r2SCAN with spin–orbit coupling predicts that FeGeS in P21/c (remark: The undoped crystal's own electrons and holes change the coefficient by 10 μV/K or more up to 10¹⁹ per cm³ at 600 K and up to 10²⁰ at 900 K, and the second set's often at heavier doping and lower temperature too. Those values, of which some even have their sign reversed, hang on the gap, and on giving electrons and holes the same relaxation time. r2SCAN usually makes a gap too narrow) has a S (undoped, highest-σ direction, 300 K) of -311 μV K⁻¹, a S (undoped, highest-σ direction, 600 K) of -226 μV K⁻¹, a S (undoped, highest-σ direction, 900 K) of -247 μV K⁻¹, a S (undoped, second-best conducting axis, 300 K) of -672 μV K⁻¹, a S (undoped, second-best conducting axis, 600 K) of -404 μV K⁻¹ and a S (undoped, second-best conducting axis, 900 K) of -219 μV K⁻¹. r2SCAN with spin–orbit coupling gives As2Se2S in R3m (remark: The undoped crystal's own electrons and holes change the coefficient by 10 μV/K or more up to 10¹⁸ per cm³ at 600 K and up to 10¹⁹ at 900 K, and the second set's often at heavier doping and lower temperature too. Those values hang on the gap, and on giving electrons and holes the same relaxation time. r2SCAN usually makes a gap too narrow. HSE06 gives these bands a gap of 0.97 eV) a S (undoped, 600 K) of -145 μV K⁻¹ and a S (undoped, 900 K) of -107 μV K⁻¹. HSE06 with spin–orbit coupling predicts that C16H8Cl2Cu2N4O2 in P-1 (remark: The electrons are so heavy that they may hop rather than move in bands, which the calculation assumes) has a S (undoped, highest-σ direction, 600 K) of 569 μV K⁻¹, a S (undoped, highest-σ direction, 900 K) of 462 μV K⁻¹, a S (undoped, second-best conducting axis, 600 K) of -650 μV K⁻¹, a S (undoped, second-best conducting axis, 900 K) of -446 μV K⁻¹, a thermoelectric power of the undoped crystal along its least conducting principal axis at 600 K of 431 μV K⁻¹ and a thermoelectric power of the undoped crystal along its least conducting principal axis at 900 K of 298 μV K⁻¹. r2SCAN with spin–orbit coupling gives CdZnO2 in Pmn2_1 (remark: The undoped crystal's own electrons and holes change the coefficient by 10 μV/K or more up to 10¹⁹ per cm³ at 600 K and up to 10²⁰ at 900 K, and the second set's often at heavier doping and lower temperature too. Those values, of which some even have their sign reversed, hang on the gap, and on giving electrons and holes the same relaxation time. r2SCAN usually makes a gap too narrow. HSE06 gives these bands a gap of 1.47 eV) a S (undoped, 300 K) of -522 μV K⁻¹, a S (undoped, 600 K) of -244 μV K⁻¹ and a S (undoped, 900 K) of -163 μV K⁻¹. r2SCAN with spin–orbit coupling gives Cu2HgSnSeS3 in Cm (remark: The undoped crystal's own electrons and holes change the coefficient by 10 μV/K or more up to 10¹⁹ per cm³ at 300 K, up to 10²⁰ at 600 K and up to 10²⁰ at 900 K, and the second set's often at heavier doping and lower temperature too. Those values, of which some even have their sign reversed, hang on the gap, and on giving electrons and holes the same relaxation time. r2SCAN usually makes a gap too narrow. HSE06 gives these bands a gap of 0.62 eV) a S (undoped, 300 K) of -71 μV K⁻¹, a S (undoped, 600 K) of -50 μV K⁻¹ and a S (undoped, 900 K) of -49 μV K⁻¹. HSE06 with spin–orbit coupling gives monoclinic disilver carbonate a S (undoped, highest-σ direction, 900 K) of -351 μV K⁻¹ and a S (undoped, second-best conducting axis, 900 K) of 139 μV K⁻¹. r2SCAN with spin–orbit coupling predicts that Sb2S3 (diantimony trisulfide) in R-3m (remark: The undoped crystal's own electrons and holes change the coefficient by 10 μV/K or more up to 10¹⁸ per cm³ at 600 K and up to 10¹⁹ at 900 K, and the second set's often at heavier doping and lower temperature too. Those values hang on the gap, and on giving electrons and holes the same relaxation time. r2SCAN usually makes a gap too narrow. HSE06 gives these bands a gap of 0.70 eV) has an undoped a-axis Seebeck coefficient at 300 K of -457 μV K⁻¹, an undoped a-axis Seebeck coefficient at 600 K of -187 μV K⁻¹, an undoped a-axis Seebeck coefficient at 900 K of -113 μV K⁻¹, a Seebeck tensor component S_cc at 300 K without doping of 562 μV K⁻¹, a Seebeck tensor component S_cc at 600 K without doping of 528 μV K⁻¹ and a Seebeck tensor component S_cc at 900 K without doping of 474 μV K⁻¹. r2SCAN with spin–orbit coupling gives CdTe (cadmium(II) telluride) (remark: The undoped crystal's own electrons and holes change the coefficient by 10 μV/K or more up to 10¹⁸ per cm³ at 900 K, and the second set's often at heavier doping and lower temperature too. Those values hang on the gap, and on giving electrons and holes the same relaxation time. r2SCAN usually makes a gap too narrow. HSE06 gives these bands a gap of 1.28 eV) a S (undoped, 600 K) of -553 μV K⁻¹ and a S (undoped, 900 K) of -362 μV K⁻¹. HSE06 with spin–orbit coupling gives Ga2AlTe3 in C2/m a S (undoped, highest-σ direction, 900 K) of -333 μV K⁻¹, a S (undoped, second-best conducting axis, 900 K) of 578 μV K⁻¹ and a thermoelectric power of the undoped crystal along its least conducting principal axis at 900 K of -874 μV K⁻¹. r2SCAN with spin–orbit coupling gives InAl2As3 in Cc a S (undoped, 900 K) of -357 μV K⁻¹. r2SCAN with spin–orbit coupling gives Sr5Bi2OS in P4/mmm (remark: The undoped crystal's own electrons and holes change the coefficient by 10 μV/K or more up to 10¹⁸ per cm³ at 900 K, and the second set's often at heavier doping and lower temperature too. Those values hang on the gap, and on giving electrons and holes the same relaxation time. r2SCAN usually makes a gap too narrow) an undoped a-axis Seebeck coefficient at 600 K of 181 μV K⁻¹, an undoped a-axis Seebeck coefficient at 900 K of 133 μV K⁻¹, a Seebeck tensor component S_cc at 600 K without doping of -553 μV K⁻¹ and a Seebeck tensor component S_cc at 900 K without doping of -491 μV K⁻¹. r2SCAN with spin–orbit coupling predicts that ThAgPO in P4/nmm (remark: The undoped crystal's own electrons and holes change the coefficient by 10 μV/K or more up to 10¹⁸ per cm³ at 300 K, up to 10¹⁹ at 600 K and up to 10¹⁹ at 900 K, and the second set's often at heavier doping and lower temperature too. Those values hang on the gap, and on giving electrons and holes the same relaxation time. r2SCAN usually makes a gap too narrow. HSE06 gives these bands a gap of 0.30 eV) has an undoped a-axis Seebeck coefficient at 300 K of -49 μV K⁻¹, an undoped a-axis Seebeck coefficient at 600 K of -36 μV K⁻¹, an undoped a-axis Seebeck coefficient at 900 K of -19 μV K⁻¹, a Seebeck tensor component S_cc at 300 K without doping of 85 μV K⁻¹, a Seebeck tensor component S_cc at 600 K without doping of 80 μV K⁻¹ and a Seebeck tensor component S_cc at 900 K without doping of 92 μV K⁻¹. HSE06 with spin–orbit coupling predicts that Cu2SiS3 in Imm2 has a S (undoped, 600 K) of -344 μV K⁻¹ and a S (undoped, 900 K) of -269 μV K⁻¹. r2SCAN with spin–orbit coupling gives InSbSe4 in P2/m (remark: The undoped crystal's own electrons and holes change the coefficient by 10 μV/K or more up to 10²⁰ per cm³ at 300 K, up to 10²¹ at 600 K and up to 10²¹ at 900 K, and the second set's often at heavier doping and lower temperature too. Those values, of which some even have their sign reversed, hang on the overlap, and on giving electrons and holes the same relaxation time. r2SCAN can close a real gap. HSE06 gives these bands a gap of 0.11 eV) a S (undoped, highest-σ direction, 300 K) of 52 μV K⁻¹, a S (undoped, highest-σ direction, 600 K) of 62 μV K⁻¹, a S (undoped, highest-σ direction, 900 K) of 42 μV K⁻¹, a S (undoped, second-best conducting axis, 300 K) of -41 μV K⁻¹, a S (undoped, second-best conducting axis, 600 K) of -59 μV K⁻¹ and a S (undoped, second-best conducting axis, 900 K) of -67 μV K⁻¹. r2SCAN with spin–orbit coupling predicts that AgIn5Se8 in P-42m (remark: The undoped crystal's own electrons and holes change the coefficient by 10 μV/K or more up to 10¹⁸ per cm³ at 600 K and up to 10¹⁹ at 900 K, and the second set's often at heavier doping and lower temperature too. Those values, of which some even have their sign reversed, hang on the gap, and on giving electrons and holes the same relaxation time. r2SCAN usually makes a gap too narrow. HSE06 gives these bands a gap of 1.18 eV) has a S (undoped, 600 K) of -401 μV K⁻¹ and a S (undoped, 900 K) of -262 μV K⁻¹. r2SCAN with spin–orbit coupling predicts that cementite-type Pd3Si (remark: The undoped crystal's own electrons and holes change the coefficient by 10 μV/K or more up to 10²¹ per cm³ at 300 K, up to 10²¹ at 600 K and up to 10²¹ at 900 K, and the second set's often at heavier doping and lower temperature too. Those values, of which some even have their sign reversed, hang on the overlap, and on giving electrons and holes the same relaxation time) has an undoped a-axis Seebeck coefficient at 300 K of -2 μV K⁻¹, an undoped a-axis Seebeck coefficient at 600 K of 0 μV K⁻¹, an undoped a-axis Seebeck coefficient at 900 K of -1 μV K⁻¹, a Seebeck tensor component S_bb at 300 K without doping of -8 μV K⁻¹, a Seebeck tensor component S_bb at 600 K without doping of 1 μV K⁻¹ and a Seebeck tensor component S_bb at 900 K without doping of 8 μV K⁻¹.